Calculated properties

crystal  space group  functional  result
ordered Li2MgSnSe0.5S3.5  P1, No. 1  r2SCAN  unit cell volume (16 atoms) 363.0 Å³
Cd2CoF6  P42/mnm  r²SCAN+U  cell volume V 251.6 Å³; number of atoms in the cell 18